Calculated properties

| Compound | Space group | Functional | Vacuum work function [eV] |
|---|---|---|---|
| AcIr₂ (111) | Fd3̄m | r²SCAN | 2.75 |